Calculated properties

Task: estimate the DFT (r2SCAN) result for Rb5Sb2As2 in C2/m.
Answer: volume of the unit cell (18 atoms) 726.5 Å³ and volume per atom 40.36 Å³

Task: estimate the OFR2 result for skutterudite RhAs3.
Answer: volume of the unit cell (32 atoms) 607.0 Å³

Task: estimate the DFT (r2SCAN) result for SrZn3 in C2/m.
Answer: volume of the unit cell (Z = 6) 485.3 Å³

Task: estimate the revPBE+D3 result for hexagonal La2O3 in P-3m1.
Answer: volume of the unit cell (5 atoms) 81.30 Å³ and volume per atom 16.26 Å³

Task: estimate the DFT (PBEsol) result for Cu2ZnIn2S5 in Cm.
Answer: volume of the unit cell (20 atoms) 409.0 Å³

Task: estimate the DFT (PBEsol) result for stishovite (SiO2).
Answer: volume of the unit cell (6 atoms) 47.13 Å³ and volume per atom 7.855 Å³

Q: What does PET-OMat-S (machine-learned potential) give for Rb2Fe3IrAs4 in C222?
A: The volume of the unit cell is 432.5 Å³, the number of atoms in the cell is 20 and the volume per atom is 21.62 Å³.

Q: What does DFT (r2SCAN) give for Sc5ZrP6 in C2/m?
A: The volume of the unit cell (Z = 2) is 448.8 Å³.

Task: estimate the DFT (r2SCAN) result for Nb4Ru2CN in P-3m1.
Answer: volume of the unit cell 110.0 Å³, number of formula units Z 1 and volume per atom 13.74 Å³

Q: What does DFT (r2SCAN) give for Hf3AuC in Pm-3m?
A: The volume of the unit cell is 87.45 Å³, the number of atoms in the cell is 5 and the volume per atom is 17.49 Å³.

Task: estimate the DFT (r2SCAN) result for In6AlN2As5 in Cm.
Answer: volume of the unit cell 653.0 Å³ and number of atoms in the cell 28

Task: estimate the r²SCAN+rVV10 result for C11H8N3NiS4 in P-1.
Answer: volume of the unit cell (Z = 2) 706.3 Å³ and volume per atom 13.08 Å³

Q: What does hybrid DFT (HSE06) give for CsRbNb2N4 in F-43m?
A: The volume of the unit cell is 690.4 Å³ and the number of formula units Z is 4.

Q: What does PET-OMat-S+D3(BJ) (machine-learned potential) give for CGe2Si5 in I-42m?
A: The volume of the unit cell is 279.6 Å³, the number of formula units Z is 2 and the volume per atom is 17.48 Å³.

Q: What does r²SCAN+rVV10 give for Cu2NiWS5 in Cmcm?
A: The volume of the unit cell (Z = 4) is 607.3 Å³.

Q: What does DFT (PBE) give for Ca2ZnN2 in I4/mmm?
A: The volume of the unit cell is 163.1 Å³ and the number of formula units Z is 2.

Task: estimate the DFT (PBEsol) result for Zn2SSe in I-42m.
Answer: volume of the unit cell (32 atoms) 664.7 Å³

Q: What does DFT (r2SCAN) give for In2GaP3 in Imm2?
A: The volume of the unit cell is 285.3 Å³, the number of atoms in the cell is 12 and the volume per atom is 23.77 Å³.

Task: estimate the DFT (PBE) result for CoCu3SnP10 in R3m.
Answer: volume of the unit cell (hexagonal axes, Z = 3) 808.6 Å³

Q: What does DFT (PBEsol) give for BSi2As in I-42d?
A: The volume of the unit cell is 258.5 Å³ and the number of formula units Z is 4.

Task: estimate the PET-OMat-S (machine-learned potential) result for PdNiSi2 in P4mm.
Answer: volume of the unit cell (Z = 1) 52.10 Å³

Q: What does DFT (r2SCAN) give for La3Rh2Cu2Si4 in Immm?
A: The volume of the unit cell is 427.2 Å³ and the number of atoms in the cell is 22.

Task: estimate the PET-OMat-S (machine-learned potential) result for RbWF6 in R-3.
Answer: volume of the unit cell (hexagonal axes) 429.7 Å³ and number of formula units Z 3

Task: estimate the rev-vdW-DF2 result for LiCdBr3 in C2/m.
Answer: volume of the unit cell (20 atoms) 586.7 Å³